Task: estimate the r²SCAN result for the (010) surface plane of GaRu2Er3Ge2 (Cmcm, no. 63) (remark: on (010), nearest to Er and Ga).
Answer: energy of N2's fragments side by side in r2SCAN -3.25 eV

Q: What does r²SCAN give for the (0001) surface of Sr2Ir5Ga2 (R-3m) (remark: on (0001), next to Ir)?
A: The energy of N2's fragments side by side in r2SCAN is -2.29 eV.